Calculated properties

Formula	Symmetry	System	Functional	Result
Co2O5Sr2	Ima2	-	r2SCAN0	elastic constant C33 217 GPa; elastic constant C44 58.8 GPa; elastic constant C66 68.7 GPa
Np2S6Zr	C2/m	-	r2SCAN+rVV10 shifted to the HSE06 gap	calculated onset above band gap 0.10 eV; onset of direct absorption at 10 per μm 2.08 eV; direct absorption at 589 nm 12 per μm; efficiency of an ideal solar cell 0.5 μm thick by direct absorption 23.0 %
YNiP	P63/mmc	-	r²SCAN	mean interband ε2 from 800 to 2500 nm 18
KP2Se6Y	P212121	-	r2SCAN+rVV10	nearest neighbours (P–Se) 2.15 Å; nearest neighbours (Y–Se) 2.94 Å; nearest neighbours (K–Se) 3.41 Å
GdPt2	Fd-3m	-	r²SCAN	shear modulus 77.9 GPa; Young's modulus 203 GPa; Poisson ratio 0.31; density 16.1 g/cm³; hydrostatic bulk modulus 175 GPa; universal anisotropy index 0.25
antiperovskite BiMg3N	-	N antisite on the Bi site (N_{Bi})	r2SCAN with HSE06 band edges	zero phonon line (electron capture at charge +2) 0.89 eV; relaxation energy (electron capture at charge +2) 0.26 eV; mean phonon energy (electron capture at charge +2) 37 meV; lower bound on the Huang Rhys factor (electron capture at charge +2) 7.0; classical barrier to nonradiative capture (electron capture at charge +2) 0.38 eV; emission peak if radiative (electron capture at charge +2) 0.63 eV
NiMn2Se4	C2/m	-	r²SCAN	site moments (Ni) -1.17 μB; site moments (Mn) 3.82 μB
C11H12N2O	P21	-	r2SCAN + SOC	valence spin splitting 0.00 meV; conduction spin splitting 0.00 meV